[DFT-r2SCAN] SrSc18Hf5N24 (I4/mmm, No. 139): cell volume (96 atoms) = 1117 Å³
[DFT-PBEsol] BaMgIn3 (I-4m2, No. 119): unit cell volume = 283.3 Å³, number of formula units Z = 2
[DFT-PBEsol] SnHg5S6 (P2/m, No. 10): cell volume (Z = 1) = 248.6 Å³
[DFT-r2SCAN] Ag2SnBiTe4 (P2/m): cell volume V = 229.4 Å³, number of formula units Z = 1